r²SCAN+rVV10 gives orthorhombic Sr₃GeO(010) covered by orthorhombic ditungsten carbide (111) a closest atomic contact across the interface of 1.89 Å.
r²SCAN+rVV10 gives monoclinic bismuth vanadate (110) covered by delafossite PtCoO₂(0001) a closest atomic contact across the interface of 1.98 Å and a potential step due to the interface dipole of 0.87 eV.